K2NiF4-type CoLaSrO$_{4}$ (I4mm, tetragonal) was studied in r2SCAN and r2SCAN+U (remark: signs depend on the cell's orientation), where its linear electrooptic coefficient r13 (ionic term) equals 5.43 pm/V, its linear electrooptic coefficient r51 (ionic term) equals 1.09 pm/V and its linear electrooptic coefficient r33 (ionic term) equals -2.03 pm/V. Within r2SCAN, Ba3SrMg2Si4O14 (Cm) (remark: signs depend on the cell's orientation) is found to have a linear electrooptic coefficient r11 (ionic term) of 0.35 pm/V, a linear electrooptic coefficient r42 (ionic term) of 0.30 pm/V, a linear electrooptic coefficient r21 (ionic term) of -0.21 pm/V, a linear electrooptic coefficient r51 (ionic term) of -0.23 pm/V, a linear electrooptic coefficient r23 (ionic term) of 0.19 pm/V and a linear electrooptic coefficient r62 (ionic term) of -0.06 pm/V. Mg$_{2}$SmH$_{7}$ (P4$_{1}$2$_{1}$2, tetragonal) was studied in r2SCAN (remark: signs depend on the cell's orientation), where its linear electrooptic coefficient r41 (ionic term) equals 0.69 pm/V. Nb$_{2}$ZrZnO$_{8}$ (P2, monoclinic) was studied in r2SCAN (remark: signs depend on the cell's orientation), where its linear electrooptic coefficient r43 (ionic term) equals -2.21 pm/V, its linear electrooptic coefficient r63 (ionic term) equals -2.25 pm/V, its linear electrooptic coefficient r22 (ionic term) equals 1.02 pm/V, its linear electrooptic coefficient r61 (ionic term) equals -1.08 pm/V, its linear electrooptic coefficient r41 (ionic term) equals 0.93 pm/V and its linear electrooptic coefficient r12 (ionic term) equals -0.14 pm/V. chalcopyrite BeSnAs2 (I-42d) was studied in r2SCAN (remark: signs depend on the cell's orientation), where its linear electrooptic coefficient r63 (ionic term) equals -0.03 pm/V and its linear electrooptic coefficient r41 (ionic term) equals 0.62 pm/V. Within r2SCAN and r2SCAN+rVV10, AlInZnSe$_{4}$ (I$\bar{4}$, tetragonal) (remark: signs depend on the cell's orientation) is found to have a linear electrooptic coefficient r41 (ionic term) of 0.87 pm/V, a linear electrooptic coefficient r63 (ionic term) of 0.30 pm/V, a linear electrooptic coefficient r13 (ionic term) of 0.15 pm/V and a linear electrooptic coefficient r51 (ionic term) of 0.16 pm/V. Al$_{2}$InF$_{9}$ (P321, trigonal) was studied in r2SCAN (remark: signs depend on the cell's orientation), where its linear electrooptic coefficient r41 (ionic term) equals -0.48 pm/V and its linear electrooptic coefficient r11 (ionic term) equals 0.01 pm/V. TaCu$_{3}$Te$_{3}$S (R3m, rhombohedral) was studied in r2SCAN and r2SCAN+rVV10 (remark: signs depend on the cell's orientation), where its linear electrooptic coefficient r22 (ionic term) equals 0.23 pm/V, its linear electrooptic coefficient r33 (ionic term) equals -0.25 pm/V, its linear electrooptic coefficient r51 (ionic term) equals 0.02 pm/V and its linear electrooptic coefficient r13 (ionic term) equals 0.35 pm/V. PO$_{2}$F (P2$_{1}$2$_{1}$2$_{1}$, orthorhombic) was studied in r2SCAN and r2SCAN+rVV10 (remark: signs depend on the cell's orientation), where its linear electrooptic coefficient r41 (ionic term) equals 0.41 pm/V, its linear electrooptic coefficient r63 (ionic term) equals 0.40 pm/V and its linear electrooptic coefficient r52 (ionic term) equals 0.35 pm/V. Mo2SeS3 (P-6m2) was studied in r2SCAN and r2SCAN+rVV10 (remark: signs depend on the cell's orientation), where its linear electrooptic coefficient r22 (ionic term) equals 0.00 pm/V. KCu2VS4 (Ama2) was studied in r2SCAN (remark: signs depend on the cell's orientation), where its linear electrooptic coefficient r23 (ionic term) equals -0.19 pm/V, its linear electrooptic coefficient r33 (ionic term) equals 0.61 pm/V, its linear electrooptic coefficient r42 (ionic term) equals 0.05 pm/V, its linear electrooptic coefficient r51 (ionic term) equals -0.76 pm/V and its linear electrooptic coefficient r13 (ionic term) equals 0.98 pm/V. Within r2SCAN, Y$_{5}$Lu$_{3}$O$_{12}$ (P1, triclinic) (remark: signs depend on the cell's orientation) is found to have a linear electrooptic coefficient r32 (ionic term) of 0.13 pm/V, a linear electrooptic coefficient r11 (ionic term) of -0.07 pm/V, a linear electrooptic coefficient r43 (ionic term) of 0.05 pm/V, a linear electrooptic coefficient r13 (ionic term) of -0.07 pm/V, a linear electrooptic coefficient r31 (ionic term) of 0.06 pm/V and a linear electrooptic coefficient r62 (ionic term) of 0.03 pm/V.